DFT results

* gallium ejected from its site in the GaAs lattice: VASP (LDA) return barrier 0.331 eV, relaxation volume of the pair -2.91 Å^3